Calculated properties

* YPd2Al2 [No. 139]: r2SCAN meta-GGA interband imaginary permittivity ε″ at 0.5 eV 78, interband imaginary permittivity ε″ at 0.75 eV 47, interband imaginary permittivity ε″ at 1 eV 32, interband imaginary permittivity ε″ at 1.25 eV 25, interband imaginary permittivity ε″ at 1.5 eV 16, interband imaginary permittivity ε″ at 2 eV 6.6
* SrSn [Cmcm]: r2SCAN meta-GGA interband imaginary permittivity ε″ at 3 eV 14, interband imaginary permittivity ε″ at 5 eV 5.5